Calculated properties

We ran HSE06 + spin-orbit coupling on hole carriers in triclinic Ba$_3$P$_4$O$_{13}$ (space group P-1) (remark: The holes are so heavy that they may hop rather than move in bands, which the calculation assumes) and found that its thermoelectric power at 300 K and a carrier density of 1e+18 cm⁻³ is 724 uV/K, its thermoelectric power at 300 K and a carrier density of 1e+19 cm⁻³ is 525 uV/K, its thermoelectric power at 300 K and a carrier density of 1e+20 cm⁻³ is 326 uV/K and its thermoelectric power at 300 K and a carrier density of 1e+21 cm⁻³ is 118 uV/K.

We ran r2SCAN + spin-orbit coupling on holes in Ca4YO(BO3)3 (space group Cm) and found that its thermoelectric power at 300 K and a carrier density of 1e+18 cm⁻³ is 683 uV/K, its thermoelectric power at 300 K and a carrier density of 1e+19 cm⁻³ is 485 uV/K, its thermoelectric power at 300 K and a carrier density of 1e+20 cm⁻³ is 291 uV/K and its thermoelectric power at 300 K and a carrier density of 1e+21 cm⁻³ is 116 uV/K.

We ran HSE06 + spin-orbit coupling on hole carriers in monoclinic NaBaSbS$_3$ (space group P2$_1$/c) and found that its thermoelectric power at 300 K and a carrier density of 1e+18 cm⁻³ is 515 uV/K, its thermoelectric power at 300 K and a carrier density of 1e+19 cm⁻³ is 319 uV/K, its thermoelectric power at 300 K and a carrier density of 1e+20 cm⁻³ is 146 uV/K and its thermoelectric power at 300 K and a carrier density of 1e+21 cm⁻³ is 45 uV/K.

We ran r2SCAN + spin-orbit coupling on n-type carriers in CaAl2Si2-type BaMg$_2$As$_2$ (space group P-3m1) and found that its thermoelectric power at 300 K and a carrier density of 1e+18 cm⁻³ is -525 uV/K, its thermoelectric power at 300 K and a carrier density of 1e+19 cm⁻³ is -329 uV/K, its thermoelectric power at 300 K and a carrier density of 1e+20 cm⁻³ is -148 uV/K and its thermoelectric power at 300 K and a carrier density of 1e+21 cm⁻³ is -41 uV/K.